First-principles data

1. Mn4PtZr5 (P4/mmm, tetragonal): r²SCAN Zr 4d partial density of states at the Fermi level per eV per Zr atom 0.98, Mn 3d partial density of states at the Fermi level per eV per Mn atom 1.01, Pt 5d partial density of states at the Fermi level per eV per Pt atom 0.27
2. AgCuMg3PdY3 (P-6, hexagonal): r²SCAN Y 4d partial density of states at the Fermi level per eV per Y atom 1.35, Pd 4d partial density of states at the Fermi level per eV per Pd atom 0.12, Cu 3d partial density of states at the Fermi level per eV per Cu atom 0.090, Ag 4d partial density of states at the Fermi level per eV per Ag atom 0.051
3. MnSc3Si3 (C2/m, monoclinic): r²SCAN Sc 3d partial density of states at the Fermi level per eV per Sc atom 0.79, Mn 3d partial density of states at the Fermi level per eV per Mn atom 0.64, Si 3p partial density of states at the Fermi level per eV per Si atom 0.18
4. Ag3AuBa4 (Pmm2, orthorhombic): r²SCAN Ba 5d partial density of states at the Fermi level per eV per Ba atom 0.99, Ag 4d partial density of states at the Fermi level per eV per Ag atom 0.028, Au 5d partial density of states at the Fermi level per eV per Au atom 0.042
5. SSn3Te2 (Immm, orthorhombic): r2SCAN+rVV10 Sn 5s partial density of states at the Fermi level per eV per Sn atom 0.003, Sn 5p partial density of states at the Fermi level per eV per Sn atom 0.018, Te 5s partial density of states at the Fermi level per eV per Te atom 0.003, Te 5p partial density of states at the Fermi level per eV per Te atom 0.006, S 3p partial density of states at the Fermi level per eV per S atom 0.004
6. NiSb2Y5 (Pnma, orthorhombic): r2SCAN+rVV10 Y 4d partial density of states at the Fermi level per eV per Y atom 0.64, Ni 3d partial density of states at the Fermi level per eV per Ni atom 0.24, Sb 5s partial density of states at the Fermi level per eV per Sb atom 0.008, Sb 5p partial density of states at the Fermi level per eV per Sb atom 0.078
7. Au2InLa8 (C2/m, monoclinic): r²SCAN La 5d partial density of states at the Fermi level per eV per La atom 1.08, La 4f partial density of states at the Fermi level per eV per La atom 0.12, Au 5d partial density of states at the Fermi level per eV per Au atom 0.092, In 5s partial density of states at the Fermi level per eV per In atom 0.031, In 5p partial density of states at the Fermi level per eV per In atom 0.47
8. CSSc4Se2 (P2/m, monoclinic): r²SCAN Sc 3d partial density of states at the Fermi level per eV per Sc atom 0.59, C 2p partial density of states at the Fermi level per eV per C atom 0.054, Se 4p partial density of states at the Fermi level per eV per Se atom 0.070, S 3p partial density of states at the Fermi level per eV per S atom 0.038
9. PdSr2Zn3 (Pmm2, orthorhombic): r²SCAN Sr 4d partial density of states at the Fermi level per eV per Sr atom 0.70, Pd 4d partial density of states at the Fermi level per eV per Pd atom 0.13, Zn 3d partial density of states at the Fermi level per eV per Zn atom 0.006
10. Al4Cu3Pd (P4/mmm, tetragonal): r²SCAN Pd 4d partial density of states at the Fermi level per eV per Pd atom 0.086, Cu 3d partial density of states at the Fermi level per eV per Cu atom 0.054, Al 3p partial density of states at the Fermi level per eV per Al atom 0.17
11. Cu8ZnAl4 (Pmm2): r²SCAN Cu 3d partial density of states at the Fermi level per eV per Cu atom 0.068, Zn 3d partial density of states at the Fermi level per eV per Zn atom 0.008, Al 3p partial density of states at the Fermi level per eV per Al atom 0.29
12. GaMn5S8 (F-43m, cubic): r²SCAN Mn 3d partial density of states at the Fermi level per eV per Mn atom 0.43, Ga 4s partial density of states at the Fermi level per eV per Ga atom 0.008, Ga 4p partial density of states at the Fermi level per eV per Ga atom 0.021, S 3p partial density of states at the Fermi level per eV per S atom 0.42
13. P5Sr (P2_1/m, monoclinic): r²SCAN Sr 4d partial density of states at the Fermi level per eV per Sr atom 0.19, P 3p partial density of states at the Fermi level per eV per P atom 0.37
14. PRh2Sn (P2_1/c, monoclinic): r²SCAN Rh 4d partial density of states at the Fermi level per eV per Rh atom 0.23, Sn 5s partial density of states at the Fermi level per eV per Sn atom 0.024, Sn 5p partial density of states at the Fermi level per eV per Sn atom 0.074, P 3p partial density of states at the Fermi level per eV per P atom 0.11
15. CuIn3Zr5 (P-62m, hexagonal): r²SCAN Zr 4d partial density of states at the Fermi level per eV per Zr atom 1.18, Cu 3d partial density of states at the Fermi level per eV per Cu atom 0.19, In 5s partial density of states at the Fermi level per eV per In atom 0.017, In 5p partial density of states at the Fermi level per eV per In atom 0.26
16. Nb2Ni3Rh3 (Pmmm, orthorhombic): r²SCAN Nb 4d partial density of states at the Fermi level per eV per Nb atom 0.16, Ni 3d partial density of states at the Fermi level per eV per Ni atom 0.66, Rh 4d partial density of states at the Fermi level per eV per Rh atom 0.50
17. BaMg4AgIn2 (R-3m): r²SCAN Ba 5d partial density of states at the Fermi level per eV per Ba atom 0.73, Ag 4d partial density of states at the Fermi level per eV per Ag atom 0.017, In 5s partial density of states at the Fermi level per eV per In atom 0.023, In 5p partial density of states at the Fermi level per eV per In atom 0.48
18. CoMnRuZn (F-43m, cubic): r²SCAN Mn 3d partial density of states at the Fermi level per eV per Mn atom 0.53, Co 3d partial density of states at the Fermi level per eV per Co atom 1.32, Ru 4d partial density of states at the Fermi level per eV per Ru atom 1.03, Zn 3d partial density of states at the Fermi level per eV per Zn atom 0.031
19. BiIrO4 (C2/c, monoclinic): r²SCAN Bi 6s partial density of states at the Fermi level per eV per Bi atom 0.019, Bi 6p partial density of states at the Fermi level per eV per Bi atom 0.048, Ir 5d partial density of states at the Fermi level per eV per Ir atom 0.85, O 2p partial density of states at the Fermi level per eV per O atom 0.18
20. AlIn5La6 (Immm, orthorhombic): r²SCAN La 5d partial density of states at the Fermi level per eV per La atom 0.50, La 4f partial density of states at the Fermi level per eV per La atom 0.052, In 5s partial density of states at the Fermi level per eV per In atom 0.034, In 5p partial density of states at the Fermi level per eV per In atom 0.17, Al 3p partial density of states at the Fermi level per eV per Al atom 0.20
21. AgLa2Sn2 (P4/mbm, tetragonal): r²SCAN La 5d partial density of states at the Fermi level per eV per La atom 0.94, La 4f partial density of states at the Fermi level per eV per La atom 0.061, Ag 4d partial density of states at the Fermi level per eV per Ag atom 0.068, Sn 5s partial density of states at the Fermi level per eV per Sn atom 0.010, Sn 5p partial density of states at the Fermi level per eV per Sn atom 0.26
22. ScTiIr (P-62m): r²SCAN Sc 3d partial density of states at the Fermi level per eV per Sc atom 1.08, Ti 3d partial density of states at the Fermi level per eV per Ti atom 1.58, Ir 5d partial density of states at the Fermi level per eV per Ir atom 0.27
23. Sc9Zr4In11 (Cmmm): r²SCAN Sc 3d partial density of states at the Fermi level per eV per Sc atom 0.64, Zr 4d partial density of states at the Fermi level per eV per Zr atom 0.80, In 5s partial density of states at the Fermi level per eV per In atom 0.012, In 5p partial density of states at the Fermi level per eV per In atom 0.16
24. Sc2ZrAlN (P4/mmm): r²SCAN Sc 3d partial density of states at the Fermi level per eV per Sc atom 0.67, Zr 4d partial density of states at the Fermi level per eV per Zr atom 0.88, Al 3p partial density of states at the Fermi level per eV per Al atom 0.028, N 2p partial density of states at the Fermi level per eV per N atom 0.043